DFT results

compound & symmetry & method & result \\
\hline
FeCo3Ni4 & Immm & r2SCAN meta-GGA & D(E) averaged from about 0.2 eV below to about 0.2 eV above E$_F$ 0.788 states/eV per atom; degree of spin polarisation around E$_F$ -65.60 %; highest spin moment of any atom 2.943 μB \\
DyCr$_6$Ge$_6$ & Amm2 & r2SCAN meta-GGA & dysprosium 5d density of states at the Fermi energy per eV per dysprosium atom 0.39; chromium 3d density of states at the Fermi energy per eV per chromium atom 0.45; germanium 4s density of states at the Fermi energy per eV per germanium atom 0.024; germanium 4p density of states at the Fermi energy per eV per germanium atom 0.12 \\